{"formula": "orthorhombic CrP₄ (chromium tetraphosphide)", "sg": "Immm, #71", "xc": "PET-OMat-S (machine-learned potential)", "cell volume V [Å³]": 177.9, "number of formula units Z": 2}
{"formula": "cubic Ni₃S₄ (trinickel tetrasulfide)", "sg": "Fd3̄m, #227", "xc": "PBE+U", "volume of the conventional unit cell (Z = 8) [Å³]": 941.4}